Task: estimate the r²SCAN result for Cr2W3V (P4/mmm, tetragonal).
Answer: interband contribution to ε_2 at 0.5 eV 31, interband contribution to ε_2 at 0.75 eV 40, interband contribution to ε_2 at 1 eV 48, interband contribution to ε_2 at 1.25 eV 40, interband contribution to ε_2 at 1.5 eV 31 and interband contribution to ε_2 at 2 eV 28